When KMn3 (P63/mmc) is calculated with r2SCAN, harmonic, the ratio of the lowest phonon gap's upper edge to its lower (1 if there is no gap) by r2SCAN is 1, the zero-point energy by r2SCAN is 21.9 meV per atom and the vibrational entropy at 298 K by r2SCAN is 172.4 J/(mol K).
When Ir6Ga5Al (Immm) is calculated with DFT (r2SCAN), the energy above hull is 15 meV/atom, the cohesive energy is 5.57 eV/atom, the states at Fermi level is 0.27 per eV per atom, the unenhanced Sommerfeld coefficient is 7.6 mJ/(mol K²), the density is 15.35 g/cm³ and the formation energy with spin-orbit coupling is -0.497 eV/atom.
We ran DFT (r2SCAN) on TiRh3Zn2 (Cmmm) and found that its energy above hull is 0.0 meV/atom, its cohesive energy is 4.73 eV/atom, its states at Fermi level is 0.27 per eV per atom, its unenhanced Sommerfeld coefficient is 3.78 mJ/(mol K²) and its density is 9.88 g/cm³.
When YBi2F11 (Ibam) is calculated with DFT (r2SCAN), the energy above hull is 58 meV/atom, the cohesive energy is 4.11 eV/atom, the states at Fermi level is 0.06 per eV per atom, the unenhanced Sommerfeld coefficient is 2.1 mJ/(mol K²), the density is 5.32 g/cm³ and the formation energy with spin-orbit coupling is -2.718 eV/atom.
When TiCr2AlC2 (P63/mmc) is calculated with DFT (r2SCAN), the energy above hull is 0.0 meV/atom, the cohesive energy is 5.51 eV/atom, the states at Fermi level is 0.37 per eV per atom, the unenhanced Sommerfeld coefficient is 5.22 mJ/(mol K²) and the density is 5.04 g/cm³. In experiments on it, the density is 5.04 g/cm³ (ceramic).
We ran PBEsol+DMFT on TiCo2Al2 (I4/mmm) (at 2 GPa) and found that its electronic heat capacity coefficient γ is 33.340 mJ/(mol K²).
We ran DFT (r2SCAN) on Zr2Zn16Ga (R3m) and found that its energy above hull is 31 meV/atom, its cohesive energy is 2.17 eV/atom, its states at Fermi level is 0.22 per eV per atom, its unenhanced Sommerfeld coefficient is 9.7 mJ/(mol K²) and its density is 7.66 g/cm³.
When AgIr3O9 (P21/m) is calculated with DFT (r2SCAN), the energy above hull is 95 meV/atom, the cohesive energy is 4.43 eV/atom, the states at Fermi level is 0.56 per eV per atom, the unenhanced Sommerfeld coefficient is 17.2 mJ/(mol K²), the density is 9.18 g/cm³ and the formation energy with spin-orbit coupling is -0.629 eV/atom.
We ran DFT (r2SCAN) on τ4-FeAl3Si2 (Pbcn) and found that its isochoric heat capacity (50 K) is 12.6 J/(mol K), its isochoric heat capacity (100 K) is 54.0 J/(mol K), its isochoric heat capacity (200 K) is 108.6 J/(mol K), its isochoric heat capacity (298 K) is 128.4 J/(mol K), its isochoric heat capacity (600 K) is 144.0 J/(mol K) and its isochoric heat capacity (1000 K) is 147.6 J/(mol K).
When ZrTaMo2 (Fm-3m) is calculated with PBEsol+DMFT, the electronic heat capacity coefficient γ is 12.208 mJ/(mol K²).
When Ca4C3S (P1) is calculated with DFT (r2SCAN), the energy above hull is 100 meV/atom, the cohesive energy is 4.96 eV/atom, the states at Fermi level is 0.04 per eV per atom, the unenhanced Sommerfeld coefficient is 0.72 mJ/(mol K²) and the density is 2.36 g/cm³.
We ran r2SCAN+rVV10 on CrMo2Se2S4 (R3m) and found that its isochoric heat capacity (50 K) is 30.6 J/(mol K), its isochoric heat capacity (100 K) is 90.0 J/(mol K), its isochoric heat capacity (200 K) is 165.6 J/(mol K), its isochoric heat capacity (298 K) is 194.4 J/(mol K), its isochoric heat capacity (600 K) is 216.0 J/(mol K) and its isochoric heat capacity (1000 K) is 221.4 J/(mol K).